Simulation summary

r²SCAN+rVV10 predicts that a SnS/ZrNCl heterobilayer (remark: unreliable, as it has next to no gap) has an interlayer binding energy of 13.44 meV Å⁻², a vdW gap width of 3.441 Å and an interface dipole potential step of 0.096 eV.
r²SCAN+rVV10 predicts that a MoSSe/HfSe<sub>2</sub> heterobilayer has an interlayer binding energy of 15.67 meV Å⁻², a vdW gap width of 3.507 Å and an interface dipole potential step of -0.049 eV.
r²SCAN+rVV10 gives a SnSe<sub>2</sub>/PtTeS heterobilayer an interlayer binding energy of 14.28 meV Å⁻², a vdW gap width of 3.32 Å and an interface dipole potential step of -0.194 eV.
r²SCAN+rVV10 gives a GeBi<sub>2</sub>Te<sub>4</sub>/SnSe<sub>2</sub> heterobilayer an interlayer binding energy of 13.78 meV Å⁻², a vdW gap width of 3.523 Å and an interface dipole potential step of -0.149 eV.
r²SCAN+rVV10 gives MoSTe on ZrSe2 (remark: unreliable, as it has next to no gap) an interlayer binding energy of 16.5 meV Å⁻² and a vdW gap width of 3.67 Å.